Crystal & Space group & Theory & Result \\
\hline
tetragonal MgBeGe₂As₄ & I4̄, #82 & HSE06 & total spin moment per formula unit 0.00 μB \\
tetragonal RhAu₈ & I4/mmm, #139 & r2SCAN+rVV10 & magnetic moment 0.00 μB/formula unit \\
monoclinic HfCr₅P₃ & P2₁/m, #11 & r2SCAN & total spin moment 0.00 μB per formula unit \\
rhombohedral SiO₂ & R32, #155 & r2SCAN & total magnetic moment per formula unit 0.00 μB \\